| crystal | symmetry | case | method | remark | result | lab value |
|---|---|---|---|---|---|---|
| hexagonal AlGa4Ca | P6/mmm | - | r²SCAN | - | volume per atom 19.0 Å³/atom | - |
| Cr(110)/Al2O3(0001) (corundum type) | - | - | r2SCAN+rVV10 | this method failed a lab check: a work of adhesion's change between two substrates | interfacial cleavage energy 1.47 J m-2; work of adhesion (limited to the metal's work of cohesion) 1.47 J m-2; wetting angle 122 ° | Cr on Al2O3: work of adhesion = 2.02 J/m² (single crystal, (0001) face, liquid metal) |
| Cmcm ZrSi2(010) on I41/a BaAu2O4(112) | - | - | r2SCAN+rVV10 | this method failed a lab check: work of separation | work of separation (WoS) 5.34 J m-2 | - |
| K3BiSe3 | P213 | - | r2SCAN+rVV10 | - | specific heat at constant volume at 298 K 0.302 J g⁻¹ K⁻¹ | - |
| monoclinic PtSnS3Se | Cm | +1% uniaxial strain parallel to [001] | HSE06+D3(BJ) | - | volume per atom 20.8 Å³/atom | - |
| monoclinic IrCoS4 | P2_1/c | - | r²SCAN | - | magnetization M 0.32 Bohr magnetons per atom | - |
| hexagonal Sc2TeS | P6_3/mmc | - | SCAN | - | volume per atom 21.0 Å³/atom | - |
| NbSn2 | Fddd | - | GGA-PBEsol | - | G 52 GPa; elastic modulus (E) 135 GPa | - |